According to rev-vdW-DF2, GaHf2Sb3 [P-4m2] has a ΔH_f of -0.5 eV/atom. At the r2SCAN level, Ca2Pt3AuZn4 [P-4m2] shows a ΔH_f of -0.7 eV/atom. At the r2SCAN+rVV10 level, PtTe2V [P21/c] shows a ΔH_f of -0.4 eV/atom. According to SevenNet-0 (machine-learned potential), Ge2PbRb2Te4 [C2/m] has a ΔH_f of -0.5 eV/atom. According to WC, Ag4STe3Ti [Cm] (remark: doubtful: it includes the strain energy of another functional's geometry) has a ΔH_f of -0.2 eV/atom. At the r2SCAN level, As2FeTa6 [P-62m] shows a ΔH_f of -0.3 eV/atom. According to r2SCAN, FeNb6W [I4/mmm] has a ΔH_f of 0.0 eV/atom. According to r2SCAN, a disordered solid solution of ZnTixGe1−xO3 (x = 0.5) [R-3] has a ΔH_f of -2.2 eV/atom. At the r2SCAN+rVV10 level, As2OSr4 [I4/mmm] shows a ΔH_f of -1.9 eV/atom. According to r2SCAN+U, Cr2CsO8Ti [C2/m] has a ΔH_f of -2.2 eV/atom. At the r2SCAN+rVV10 level, Cd4ZnTe5 [I-4] shows a ΔH_f of -0.5 eV/atom. According to rVV10, a two-dimensional structure of Br4MgPb [P2/m] (1 monolayer) has a ΔH_f of -1.4 eV/atom. At the r2SCAN level, Y3Ni6Ge2 [Im-3m] shows a ΔH_f of -0.6 eV/atom. According to rSCAN, Zr3ZnGa3Ge2 [P-62m] (remark: doubtful: it includes the strain energy of another functional's geometry) has a ΔH_f of -0.5 eV/atom. At the r2SCAN level, Co3Ni2Ru [Amm2] shows a ΔH_f of 0.1 eV/atom. At the PBEsol level, La2N [P-3m1] shows a ΔH_f of -0.9 eV/atom. At the r2SCAN level, Hf2N2Se [P-3m1] shows a ΔH_f of -2.0 eV/atom. According to r2SCAN+D3(BJ)-ATM, AgCsF6FrGa [F-43m] has a ΔH_f of -2.7 eV/atom. According to r2SCAN+rVV10, GeSe [P63mc] has a ΔH_f of -0.2 eV/atom. In the lab, GeSe (Pnma) shows a formation enthalpy of -50.3 kJ/mol, or -0.26066 eV/atom (298.15 K). At the r2SCAN level, ZrHfN2 [P-6m2] (remark: doubtful: it includes the strain energy of another functional's geometry) shows a ΔH_f of -1.9 eV/atom. According to HSE06, GeS4Sc2 [Fd-3m] has a ΔH_f of -1.5 eV/atom. According to r2SCAN, PbSe4Zn2 [I-4] has a ΔH_f of -0.5 eV/atom. According to r2SCAN+rVV10, Mn2O6Sn [P-31m] has a ΔH_f of -2.0 eV/atom. At the LDA level, ordered Sn0.6Ge0.4Se2 [P-3m1] shows a ΔH_f of -0.3 eV/atom.